According to r²SCAN and r²SCAN+rVV10, H4 N2 Te1 Zn1 (No. 4) has a largest linear electro-optic coefficient of 1.64 pm/V, a (n³r)_max of 19.3 pm/V and a maximum n³r/ε with ε along the applied field of 2.89 pm/V.
At the r²SCAN level, Hg1 S4 Zn3 (No. 215) shows a largest linear electro-optic coefficient of 4.93 pm/V, a (n³r)_max of 74.7 pm/V, a maximum n³r/ε with ε along the applied field of 6.94 pm/V and a n of 2.475.
At the r²SCAN and r²SCAN+rVV10 level, C5H8LiNO4 (No. 1) shows a largest linear electro-optic coefficient of 2.37 pm/V, a (n³r)_max of 9.79 pm/V and a maximum n³r/ε with ε along the applied field of 2.19 pm/V.
According to r²SCAN and r²SCAN+rVV10, Be1 Te2 Zn1 (No. 33) has a largest linear electro-optic coefficient of 2.24 pm/V, a (n³r)_max of 45.5 pm/V and a maximum n³r/ε with ε along the applied field of 4.79 pm/V.